DFT results

Crystal & Symmetry & Theory & Result \\
\hline
ZrIr & Pm-3m & r2SCAN0 & volume of the unit cell (Z = 1) 35.78 Å³; volume per atom 17.89 Å³ \\
Cd2TeS & P-4m2 & r²SCAN & cell volume V 358.7 Å³; number of formula units Z 3 \\
RbK2MnBr6 & P2_1/c & r2SCAN+U+rVV10 & cell volume V 663.0 Å³; number of atoms in the cell 20 \\
FeSi-type ruthenium monosilicide & - & AM05 & volume of the conventional unit cell (8 atoms) 102.7 Å³ \\
potassium hydroxide & P2$_{1}$/c, No. 14 & PBE+D3 & cell volume (Z = 4) 162.7 Å³; volume per atom 13.56 Å³ \\
C$_{8}$H$_{28}$F$_{6}$N$_{2}$O$_{4}$V$_{2}$ & P$\bar{1}$, No. 2 & optB88-vdW & volume of the conventional unit cell (Z = 1) 427.7 Å³ \\
V2Mo7 & P-3m1 & r²SCAN & unit-cell volume 135.6 Å³; number of formula units Z 1 \\
chalcopyrite lithium aluminum telluride & - & PET-MAD-S 1.6 (machine-learned potential) & volume of the conventional unit cell (16 atoms) 480.7 Å³ \\
Ta$_{2}$FeZn & P4/mmm, No. 123 & AM05 & unit cell volume (Z = 1) 58.47 Å³ \\
PbZn2Te3 & Imm2 & LDA & conventional cell volume (Z = 2) 384.7 Å³ \\
Sn3Ge2O10 & P42/mnm & r²SCAN & conventional cell volume 328.5 Å³; number of atoms in the cell 30; volume per atom 10.95 Å³ \\
Li$_{2}$TaNbO$_{6}$ & R3, No. 146 & PBE & volume of the unit cell (hexagonal axes) 325.5 Å³; number of formula units Z 3 \\
ZnIn & P6$_{3}$/mmc, No. 194 & HSE06 & unit cell volume (Z = 2) 87.17 Å³; volume per atom 21.79 Å³ \\
BaAsO3 & Fm-3m & HSE06 & cell volume 516.9 Å³; number of atoms in the cell 40 \\
NaLaZr$_{2}$O$_{6}$ & I$\bar{4}$2m, No. 121 & PBE & unit-cell volume 276.0 Å³; number of formula units Z 2 \\
rhombohedral cuprous ferrite & - & vdW-DF2 & volume of the unit cell (hexagonal axes, 12 atoms) 148.3 Å³ \\
Ti$_{3}$OsSi$_{3}$ & Cmcm, No. 63 & r²SCAN & cell volume 414.7 Å³; number of formula units Z 4 \\
LiH$_{6}$AsO$_{6}$ & P31c, No. 159 & r2SCAN+rVV10 & volume of the conventional unit cell (Z = 2) 197.7 Å³ \\
Cs$_{2}$AgVS$_{4}$ & Fddd, No. 70 & vdW-DF2 & cell volume V 2157 Å³; number of formula units Z 8 \\
Ti$_{4}$SnPN$_{2}$ & P$\bar{6}$m2, No. 187 & r2SCAN+SOC & cell volume V (8 atoms) 106.0 Å³ \\
Ag3CuCl4 & I-42m & r2SCAN+rVV10 & volume of the conventional unit cell 384.9 Å³; number of atoms in the cell 16; volume per atom 24.06 Å³ \\
Be$_{3}$Cd$_{3}$SeTe$_{5}$ & P3m1, No. 156 & PBEsol & unit-cell volume (Z = 1) 322.8 Å³; volume per atom 26.90 Å³ \\
BaCa$_{2}$LaRh & P4/mmm, No. 123 & r²SCAN & unit cell volume (Z = 1) 189.8 Å³ \\
Ba$_{6}$Bi$_{3}$O$_{2}$ & I4/mmm, No. 139 & r2SCAN+rVV10 & unit cell volume 798.2 Å³; number of atoms in the cell 22 \\